| Crystal | Space group | Functional | Result | measured |
|---|---|---|---|---|
| monoclinic Hg2As3Br | C2/c | a calculation of effective masses (r2SCAN on HSE06's structure, without spin-orbit coupling) | lowest hole effective mass in any crystal direction 0.67 m₀; hole effective mass in the heaviest direction 0.99 m₀; energy separation to the next band at the valence band maximum 0.16 eV; closest approach in energy of the next band to the lowest conduction band in the vicinity of the CBM 0.74 eV; larger of the average electron and hole effective masses in r2SCAN 0.81 m₀ | - |
| TlPt2S3 | P-3m1 | a calculation of effective masses (r2SCAN on HSE06's structure, without spin-orbit coupling) | lowest hole effective mass in any crystal direction 0.68 m₀; hole effective mass in the heaviest direction 1.24 m₀; energy separation to the next band at the valence band maximum 0.39 eV; closest approach in energy of the next band to the lowest conduction band in the vicinity of the CBM 0.35 eV; minimum energy spacing between the highest and second-highest valence bands near the band edge 0.18 eV | - |
| hexagonal InGaO3 | - | a calculation of effective masses (r2SCAN on HSE06's structure, without spin-orbit coupling) | lowest hole effective mass in any crystal direction 1.53 m₀; hole effective mass in the heaviest direction 4.17 m₀; energy separation to the next band at the valence band maximum 0.28 eV; closest approach in energy of the next band to the lowest conduction band in the vicinity of the CBM 1.91 eV; minimum energy spacing between the highest and second-highest valence bands near the band edge 0.01 eV | - |
| Mo2TeS3 | P3m1 | r2SCAN+D4 | lowest hole effective mass in any crystal direction 0.86 m₀; hole effective mass in the heaviest direction 13.37 m₀; energy separation to the next band at the valence band maximum 0.99 eV; avg. intralayer hole eff. mass 0.86 m₀ | - |
| tetragonal double perovskite Sr2GaSbO6 | - | a calculation of effective masses (r2SCAN on HSE06's structure, without spin-orbit coupling) | lowest hole effective mass in any crystal direction 1.05 m₀; hole effective mass in the heaviest direction 2.62 m₀; energy separation to the next band at the valence band maximum 0.00 eV; minimum vertical separation between the two lowest conduction bands near the CBM (r2SCAN) 3.83 eV; minimum energy spacing between the highest and second-highest valence bands near the band edge 0.00 eV | - |
| orthorhombic ZnGaSnP3 | C2221 | a calculation of effective masses (r2SCAN on HSE06's structure, without spin-orbit coupling) | lowest hole effective mass in any crystal direction 0.41 m₀; hole effective mass in the heaviest direction 0.43 m₀; energy separation to the next band at the valence band maximum 0.01 eV; closest approach in energy of the next band to the lowest conduction band in the vicinity of the CBM 0.04 eV; minimum energy spacing between the highest and second-highest valence bands near the band edge 0.00 eV; larger of the average electron and hole effective masses in r2SCAN 0.42 m₀ | - |
| orthorhombic Bi2S2IBr | Pmm2 | a calculation of effective masses (r2SCAN on HSE06+D3's structure, without spin-orbit coupling) | lowest hole effective mass in any crystal direction 0.49 m₀; hole effective mass in the heaviest direction 1.07 m₀; energy separation to the next band at the valence band maximum 0.35 eV; closest approach in energy of the next band to the lowest conduction band in the vicinity of the CBM 0.00 eV; minimum energy spacing between the highest and second-highest valence bands near the band edge 0.11 eV | - |
| Cd2SiO4 | I-4 | a calculation of effective masses (r2SCAN on HSE06's structure, without spin-orbit coupling) | lowest hole effective mass in any crystal direction 2.16 m₀; energy separation to the next band at the valence band maximum 0.50 eV; closest approach in energy of the next band to the lowest conduction band in the vicinity of the CBM 4.30 eV; minimum energy spacing between the highest and second-highest valence bands near the band edge 0.26 eV | - |
| hexagonal NaBaP | P-62m | a calculation of effective masses (r2SCAN on HSE06's structure, without spin-orbit coupling) | lowest hole effective mass in any crystal direction 0.21 m₀; hole effective mass in the heaviest direction 0.99 m₀; energy separation to the next band at the valence band maximum 0.42 eV; closest approach in energy of the next band to the lowest conduction band in the vicinity of the CBM 0.45 eV; minimum energy spacing between the highest and second-highest valence bands near the band edge 0.29 eV; larger of the average electron and hole effective masses in r2SCAN 0.45 m₀ | - |
| tetragonal PbLa2S4 | I-42d | a calculation of effective masses (r2SCAN on HSE06's structure, without spin-orbit coupling) | lowest hole effective mass in any crystal direction 1.02 m₀; hole effective mass in the heaviest direction 11.54 m₀; energy separation to the next band at the valence band maximum 0.06 eV; closest approach in energy of the next band to the lowest conduction band in the vicinity of the CBM 0.37 eV; minimum energy spacing between the highest and second-highest valence bands near the band edge 0.00 eV; larger of the average electron and hole effective masses in r2SCAN 1.47 m₀ | - |
| tetragonal SrCaO2 | I41/amd | a calculation of effective masses (r2SCAN on HSE06's structure, without spin-orbit coupling) | lowest hole effective mass in any crystal direction 1.10 m₀; hole effective mass in the heaviest direction 4.28 m₀; energy separation to the next band at the valence band maximum 0.00 eV; closest approach in energy of the next band to the lowest conduction band in the vicinity of the CBM 0.00 eV; minimum energy spacing between the highest and second-highest valence bands near the band edge 0.00 eV; energy of the lowest opposite-spin conduction state above the conduction band minimum 0.00 eV | - |
| monoclinic SnS | C2/m | a calculation of effective masses (r2SCAN on HSE06+D3's structure, without spin-orbit coupling) | lowest hole effective mass in any crystal direction 0.15 m₀; hole effective mass in the heaviest direction 0.54 m₀; energy separation to the next band at the valence band maximum 0.71 eV; closest approach in energy of the next band to the lowest conduction band in the vicinity of the CBM 2.44 eV; minimum energy spacing between the highest and second-highest valence bands near the band edge 0.52 eV | SnS (orthorhombic, Pnma): hole mass 0.95 m_e (density-of-states) |
| Ba2ScSbO6 | Fm-3m | a calculation of effective masses (r2SCAN on HSE06's structure, without spin-orbit coupling) | lowest hole effective mass in any crystal direction 2.00 m₀; hole effective mass in the heaviest direction 2.00 m₀; energy separation to the next band at the valence band maximum 0.00 eV; closest approach in energy of the next band to the lowest conduction band in the vicinity of the CBM 0.92 eV; minimum energy spacing between the highest and second-highest valence bands near the band edge 0.00 eV; energy of the lowest opposite-spin conduction state above the conduction band minimum 0.00 eV | - |
| double perovskite Ba2MgTeO6 | - | a calculation of effective masses (r2SCAN on HSE06's structure, without spin-orbit coupling) | lowest hole effective mass in any crystal direction 2.13 m₀; hole effective mass in the heaviest direction 2.13 m₀; energy separation to the next band at the valence band maximum 0.00 eV; closest approach in energy of the next band to the lowest conduction band in the vicinity of the CBM 2.61 eV; minimum energy spacing between the highest and second-highest valence bands near the band edge 0.00 eV; energy of the lowest opposite-spin conduction state above the conduction band minimum 0.00 eV | - |
| monoclinic Cd2As3I | C2/c | a calculation of effective masses (r2SCAN on HSE06's structure, without spin-orbit coupling) | lowest hole effective mass in any crystal direction 0.45 m₀; hole effective mass in the heaviest direction 1.15 m₀; energy separation to the next band at the valence band maximum 0.62 eV; closest approach in energy of the next band to the lowest conduction band in the vicinity of the CBM 0.81 eV; minimum energy spacing between the highest and second-highest valence bands near the band edge 0.38 eV; larger of the average electron and hole effective masses in r2SCAN 0.71 m₀ | - |